r2SCAN+rVV10 predicts that non-crystalline Si0.86Y0.14O0.4N1.02 (remark: a learned potential made the glass) has a vibrational entropy at 300 K of 1.46 k_B per atom and a zero-point energy of 104 meV atom⁻¹.

r2SCAN predicts that LaRuIn5 in No. 123 has an energy above the hull (EAH) of 3 meV atom⁻¹, a cohesive energy of the solid of 3.61 eV/atom, an electronic DOS g(EF) of 0.37 per eV per atom, an unenhanced Sommerfeld coefficient γ of 6.02 mJ/(mol K²) and a mass density of 7.96 g/cm^3.